Q: What does r2SCAN+rVV10 give for the (110) surface of Co3Pt4Cu (P4/mmm) (9.5 Å film)?
A: The computed bandgap is 0.0 eV.

Q: What does HSE06 give for MnTi(BO₃)₂ (R3̄)?
A: The computed bandgap is 3.4 eV.